formula, space group, functional, remark, result
intermetallic Ta2NbMo3, "P4/mmm, No. 123", r2SCAN meta-GGA, -, unit cell volume (6 atoms) 99.92 Å³
monoclinic lithium boron nitride, -, r2SCAN meta-GGA, -, unit cell volume (24 atoms) 222.5 Å³; volume per atom 9.270 Å³
Pr3CoO6 (praseodymium cobalt oxide), "Cmc2_1, No. 36", r2SCAN+U, -, unit cell volume 614.8 Å³; number of atoms in the cell 40
Al2AsSb, "Pmm2, No. 25", DFT (PBE), -, unit cell volume 320.0 Å³; number of atoms in the cell 12
Hg2MgSe2Te, I-4m2, HSE06 hybrid DFT, -, unit cell volume (Z = 2) 362.7 Å³
intermetallic WIr2In, "P4/mmm, No. 123", DFT (PBEsol), -, unit cell volume 62.48 Å³; number of atoms in the cell 4
Ag2B2SSeTe2, "C2, No. 5", DFT (PBEsol), -, unit cell volume 318.9 Å³; number of formula units Z 2
intermetallic Pd2AgCu3, "Fddd, No. 70", r2SCAN+D3(BJ), -, unit cell volume 641.1 Å³; number of formula units Z 8
CdAg2SnS4 (cadmium silver tin sulfide), "I-4, No. 82", DFT (PBEsol), -, unit cell volume 380.6 Å³; number of atoms in the cell 16; volume per atom 23.79 Å³
intermetallic CaNi2In2, "P-1, No. 2", r2SCAN meta-GGA, -, unit cell volume 100.2 Å³; number of atoms in the cell 5
Hf2Zr3S10 (hafnium zirconium sulfide), "C2/m, No. 12", PET-OMAD-S+D3(BJ) (machine-learned potential), -, unit cell volume 610.9 Å³; number of formula units Z 2; volume per atom 20.36 Å³
SnZr2WS8, P3m1, GFN1-xTB (tight binding), doubtful: it relaxed to a cell whose proportions differ from the given one's by over 8%, unit cell volume (12 atoms) 230.0 Å³
Ta3Sb2 (tantalum antimonide), "R-3m, No. 166", DFT (PBEsol), -, unit cell volume (hexagonal axes) 633.1 Å³; number of formula units Z 6
AsGaN3Sb3, "P3m1, No. 156", HSE06 hybrid DFT, -, unit cell volume (Z = 1) 165.2 Å³
FeSiF6, P-1, r2SCAN+U, -, unit cell volume (Z = 1) 91.60 Å³
Sr5CaO6, C2/m, r2SCAN meta-GGA, -, unit cell volume (Z = 2) 398.6 Å³
intermetallic TaMnRh2, "P4/mmm, No. 123", BEEF-vdW, doubtful, unit cell volume 59.88 Å³; number of formula units Z 1
cobalt distannide (CoSn2), "I4/mcm, No. 140", HSE06 hybrid DFT, -, unit cell volume 212.4 Å³; number of formula units Z 4
BaAl2Se4 (barium aluminum selenide), "Ama2, No. 40", r2SCAN+D4, -, unit cell volume (Z = 4) 837.1 Å³
intermetallic PdPb, "P6_3/mmc, No. 194", DFT (PBEsol), -, unit cell volume 85.92 Å³; number of atoms in the cell 4
cadmium oxide (CdO), "P4_2/mnm, No. 136", DFT (PBEsol), -, unit cell volume 136.5 Å³; number of atoms in the cell 8; volume per atom 17.06 Å³
ErHTe, "P6_3/mmc, No. 194", DFT (PBE), -, unit cell volume 114.9 Å³; number of formula units Z 2
AsO4Pd, "I4_1md, No. 109", r2SCAN+D3(BJ)-ATM, -, unit cell volume 250.7 Å³; number of atoms in the cell 24
Rb2LiGaF6 (rubidium lithium gallium fluoride), "Fm-3m, No. 225", r2SCAN meta-GGA, -, unit cell volume 542.4 Å³; number of formula units Z 4; volume per atom 13.56 Å³